GGA-PBE gives rock-salt ZrN a cell volume V (Z = 4) of 97.10 Å³. DFT-LDA predicts that BeCu2GeS4 (space group Ama2) has a cell volume V of 529.9 Å³ and a number of formula units Z of 4. r2SCAN+U gives Nb9WO25 (space group C2) a cell volume V (Z = 2) of 966.7 Å³. SevenNet-0 (machine-learned potential) predicts that In6AlGa3P10 (space group C2) has a cell volume V of 959.5 Å³ and a number of formula units Z of 2. r2SCAN+U gives Li3Co4O8 (space group R-3m) a cell volume V (hexagonal axes) of 384.8 Å³, a number of formula units Z of 3 and a volume per atom of 8.550 Å³. GGA-PBEsol predicts that TiCrN2 (space group P4/mmm) has a cell volume V of 35.73 Å³ and a number of atoms in the cell of 4. r2SCAN+rVV10 gives LiH2At (space group Cmcm) a cell volume V (Z = 4) of 337.1 Å³. PET-OMat-S (machine-learned potential) gives HfMnRhRu (space group P-42m) a cell volume V (16 atoms) of 248.4 Å³. r²SCAN predicts that Na4LiCe3S8 (space group R-3m) has a cell volume V (hexagonal axes) of 1115 Å³ and a number of atoms in the cell of 48. r²SCAN gives Lu2Si2O7 (space group Fd-3m) a cell volume V of 860.6 Å³ and a number of formula units Z of 8. GGA-PBEsol predicts that InGa2N3 (space group Cmc2_1) has a cell volume V of 302.0 Å³ and a number of formula units Z of 4. r2SCAN+rVV10 predicts that CaMg2P2 (space group P-3m1) has a cell volume V of 106.9 Å³, a number of formula units Z of 1 and a volume per atom of 21.38 Å³.